{"formula": "ferrous metasilicate orthopyroxene", "xc": "MS2", "remark": "in its own antiferromagnetic order", "magnetic moment [μ_B/atom]": 0.00}